Simulation summary

crystal; space group; case; theory; result
CuAuAl4; I4_1/amd; -; r2SCAN; volume 16.9 Å³ per atom
RbBi2Br7; P-1; -; r²SCAN+rVV10; "density 5.05 g/cm³; energy above competing phases 6 meV/atom; cohesive energy 2.70 eV/atom"
Bi2MnFeO6; Cm; -; r²SCAN+U+rVV10; "density 8.00 g/cm³; energy above competing phases 55 meV/atom"
K2Be3Te4; C222; antimony replacing tellurium; r²SCAN+rVV10, against HSE06's band edges; "defect's donor level, below the conduction-band bottom 2.03 eV; dopant's acceptor level above the valence-band top 1.22 eV; defect's deepest level, from the nearer band edge 1.22 eV"
LaYGeI2; R3m; two-dimensional structure, 1 layer; LDA; cleavage energy 0.13 J/m²
KBa4Zn2Al3Bi; P-6m2; -; BEEF-vdW; volume 32.5 Å³ per atom
B2 TaMo; -; -; r2SCAN; resistivity at 300 K 4.7 μΩ cm
Li2LuPd2; I4/mmm; -; r2SCAN; energy of formation -0.53 eV per atom
LaAuSiH; P-3m1; -; r2SCAN; resistivity at 300 K of a square wire 8 nm wide in r2SCAN 76.5 μΩ cm
BaRh3AlP2; P4/nmm; -; r2SCAN; "density 7.03 g/cm³; energy above competing phases 39 meV/atom; cohesive energy 5.18 eV/atom; states at Fermi level 0.52 per eV per atom"
FeCoPt4Ni2; Pmmm; 1 + 1 superlattice; r2SCAN; "density of states within about 0.4 eV of the Fermi level 0.787 states/eV per atom; spin polarisation near the Fermi level -54.83 %; largest spin moment on one atom 3.331 μB"
CaHg2; Fd-3m; -; PBE; net moment 0.00 μB per atom